Computed values

compound, space group, case, method, remark, result, lab value
NbSiSb, P4/nmm, -, GGA-PBEsol, -, lowest zone-centre optic mode frequency (negative when imaginary) 110.8 cm-1; e-ph resistivity at room temperature (I ∥ ab) 17.36 μΩ·cm; phonon-induced electrical resistivity in the c direction at room temperature 20.25 μΩ·cm; λ 0.095; electron mean free path at room temperature 23.97 nm, -
Ni15ZnAl4, P4/mmm, -, r2SCAN + SOC, -, MCA constant 0.018 MJ/m³; MCA energy 0.0016 meV per magnetic atom; spin magnetisation 0.27 T, -
Nb4Al3, I4/mmm, -, PET-OMAD-S (machine-learned potential), -, lowest zone-centre optic mode frequency (negative when imaginary) 84.42 cm-1, -
SrIr2Zn9, I41/amd, -, r²SCAN, -, total DOS at the Fermi energy calculated with SOC 0.40 per eV per atom, -
Dy4GaSbS9, Aea2, -, r²SCAN, 4f levels left out, E_hull 0.0 meV atom⁻¹; density ρ 5.70 g/cm^3; DFT+SOC formation energy -1.801 eV/atom, "density 5.757 g/cm³ (orthorhombic, calculated from X-ray cell)"
Y8SbP3Te4, R-3m, -, r2SCAN+rVV10, -, per-atom electron population of the occupied Y(4d) states 2.1; per-atom electron population of the occupied Sb(5s) states 1.4; occupied Sb 5s band centre relative to EF -9.97 eV; per-atom electron population of the occupied Sb(5p) states 3.8; occupied Sb 5p band centre relative to EF -2.98 eV; per-atom electron population of the occupied P(3p) states 4.0, -
Sr5Ag5Zn2, C2/m, -, r²SCAN, -, Sr 4d PDOS at EF (states/eV/Sr atom) 0.68; Ag 4d PDOS at EF (states/eV/Ag atom) 0.028; Zn 3d PDOS at EF (states/eV/Zn atom) 0.005, -
YIrO5, C2/c, -, HSE, -, "computed smallest direct band-gap energy Eg,dir 0.79 eV; computed E_gap with SO coupling 0.77 eV; computed lowest direct bandgap including spin-orbit interaction 0.95 eV", -
SrPdAgGa2, I-4m2, -, r²SCAN, -, intraband plasma frequency 5.32 eV; Fermi-surface rms average of vF 7.41 ×10⁵ m/s; bulk resistivity × electron mean free path 13.5 ×10⁻¹⁶ Ω m²; smallest principal plasma frequency 5.27 eV; Drude plasma energy (maximum over directions) 5.35 eV; resistivity–mean free path product along the best axis 12.6 ×10⁻¹⁶ Ω m², -
CrB-type tantalum monoboride, -, -, HSE06 + SOC, -, intrinsic electrical conductivity in the a direction divided by the relaxation time at room temperature 320 ×10¹⁸ per Ω m s; intrinsic electrical conductivity in the a direction divided by the relaxation time at 600 K 320 ×10¹⁸ per Ω m s; intrinsic electrical conductivity in the a direction divided by the relaxation time at 900 K 320 ×10¹⁸ per Ω m s; intrinsic b-axis conductivity normalised by the relaxation time τ at room temperature 480 ×10¹⁸ per Ω m s; intrinsic b-axis conductivity normalised by the relaxation time τ at 600 K 480 ×10¹⁸ per Ω m s; intrinsic b-axis conductivity normalised by the relaxation time τ at 900 K 480 ×10¹⁸ per Ω m s, -
NiNb2O6, P42/mnm, "(110) surface, ending in 2 O over O, from the bulk band edges", HSE, -, conduction band minimum below the vacuum level 4.8 eV, -
RuIr2, P-3m1, -, PET-OMAD-S (machine-learned potential), -, Hill-averaged shear modulus GH 250.8 GPa; E_VRH 611.1 GPa; single-crystal elastic constant C11 720.0 GPa; single-crystal elastic constant C12 195.5 GPa; single-crystal elastic constant C13 172.1 GPa; single-crystal elastic constant C33 733.6 GPa, -